First-principles data

Compound & Symmetry & Theory & Energy relative to the wurtzite structure [meV/atom] \\
\hline
zinc-blende BeS & F-43m & r2SCAN & -7.66 \\